Calculated properties

PBEsol run on Al4SnSb2Te (space group I-42m), temperature: 300 finished: lattice thermal conductivity along the most conductive direction at room temperature from the Boltzmann transport equation with PBEsol = 20.63 W/m·K, average lattice thermal conductivity of the isotopically pure crystal at room temperature (BTE, PBEsol) = 20.41 W/m·K, four-phonon scattering fraction for heat-carrying phonons at room temperature (BTE, PBEsol) = 15.2 %, phonon mean free path at 50% cumulative lattice thermal conductivity at room temperature (BTE, PBEsol) = 320.1 nm, κ_L along a at room temperature (PBEsol, phonon BTE) = 20.63 W/m·K, κ_ph,b (300 K, PBEsol BTE) = 20.63 W/m·K